compound  symmetry  system  theory  result
ZnIr3Mg6  #12  -  r2SCAN  bare Drude plasma energy 3.35 eV; smallest principal Drude plasma energy ħω_p 2.36 eV; energy of the lowest plasmon mode 14.09 eV; solar absorptance at zero transmittance 45 %; luminous transmittance of a 10 nm thick film 29 %; bandwidth of hyperbolic dispersion 0.00 eV
MoVNb2C4  #160  -  PBEsol  elastic tensor component C33 541.4 GPa; elastic tensor component C44 234.4 GPa; polycrystalline Poisson's ratio ν (Hill average) 0.245; polycrystalline P-wave velocity 8.781 km s⁻¹; vt (polycrystal) 5.103 km s⁻¹; elastic Debye temperature θD 776.4 K
Li6HoB3O9  #14  -  r2SCAN  VB1–VB2 splitting 0.04 eV
copper(II) oxide (CuO)  #131  (101) face, terminated by O over 2 Cu  r2SCAN  outward shift δz of outer O atoms with respect to mid-slab -0.14 angstrom
Ba2Sc2O5  P4/mmm  at 3 GPa  HSE06  softest optical mode frequency at q = 0 (negative if unstable) 80.70 cm-1
Ag2TeI4  #87  -  MACE-MPA-0 (machine-learned potential)  softest optical mode frequency at q = 0 (negative if unstable) 31.97 cm-1
TaHfC2  #166  neutral missing hafnium atom  r2SCAN  change in total cell magnetization due to one vacancy 0.00 μB
(11-23) Cd2RbCsBr6 surface  #155  -  r2SCAN+rVV10  surface energy per unit area 0.3 J/m2